Simulation summary

When Cs2RuCl4F2 (space group #139) is calculated with r²SCAN+rVV10 shifted to the HSE06 gap, the theoretical absorption onset energy minus bandgap is 1.18 eV, the absorption threshold for vertical transitions at α = 10 μm⁻¹ is 4.38 eV, the absorption coefficient at 589 nm from direct transitions is 0.00 per μm and the maximum theoretical PV efficiency for a 0.5-micrometer-thick absorber (direct absorption only) is 1.5 %.
When LiBa2GeH (space group #11) is calculated with r²SCAN+rVV10 shifted to the HSE06 gap, the theoretical absorption onset energy minus bandgap is 0.16 eV, the absorption threshold for vertical transitions at α = 10 μm⁻¹ is 1.21 eV, the absorption coefficient at 589 nm from direct transitions is 45 per μm and the maximum theoretical PV efficiency for a 0.5-micrometer-thick absorber (direct absorption only) is 19.6 %.
We ran r²SCAN+rVV10 shifted to the HSE06 gap on Cs2Sc2US6 (space group #12) and found that its theoretical absorption onset energy minus bandgap is 0.15 eV, its absorption threshold for vertical transitions at α = 10 μm⁻¹ is 4.55 eV, its absorption coefficient at 589 nm from direct transitions is 0.00 per μm and its maximum theoretical PV efficiency for a 0.5-micrometer-thick absorber (direct absorption only) is 8.6 %.
We ran r²SCAN shifted to the HSE06 gap on YAg5S4 (space group Immm) and found that its theoretical absorption onset energy minus bandgap is 0.25 eV, its absorption threshold for vertical transitions at α = 10 μm⁻¹ is 2.66 eV, its absorption coefficient at 589 nm from direct transitions is 6.4 per μm and its maximum theoretical PV efficiency for a 0.5-micrometer-thick absorber (direct absorption only) is 23.9 %.
When RbLiOsCl6 (space group P312) is calculated with r²SCAN+rVV10 shifted to the HSE06 gap, the theoretical absorption onset energy minus bandgap is 0.05 eV, the absorption threshold for vertical transitions at α = 10 μm⁻¹ is 1.62 eV, the absorption coefficient at 589 nm from direct transitions is 0.00 per μm and the maximum theoretical PV efficiency for a 0.5-micrometer-thick absorber (direct absorption only) is 12.6 %.
We ran r²SCAN+rVV10 shifted to the HSE06 gap on Tl2In2TeSe3 (space group Fmm2) and found that its theoretical absorption onset energy minus bandgap is 1.01 eV, its absorption threshold for vertical transitions at α = 10 μm⁻¹ is 2.47 eV, its absorption coefficient at 589 nm from direct transitions is 2.1 per μm and its maximum theoretical PV efficiency for a 0.5-micrometer-thick absorber (direct absorption only) is 12.8 %.
When Li3Nb4O12 (space group #1) is calculated with r²SCAN shifted to the HSE06 gap, the theoretical absorption onset energy minus bandgap is 0.09 eV, the absorption threshold for vertical transitions at α = 10 μm⁻¹ is 5.30 eV, the absorption coefficient at 589 nm from direct transitions is 0.49 per μm and the maximum theoretical PV efficiency for a 0.5-micrometer-thick absorber (direct absorption only) is 18.7 %.
We ran r²SCAN shifted to the HSE06 gap on Cu2ScO4 (space group #15) and found that its theoretical absorption onset energy minus bandgap is 0.07 eV, its absorption threshold for vertical transitions at α = 10 μm⁻¹ is 2.04 eV, its absorption coefficient at 589 nm from direct transitions is 22 per μm and its maximum theoretical PV efficiency for a 0.5-micrometer-thick absorber (direct absorption only) is 19.5 %.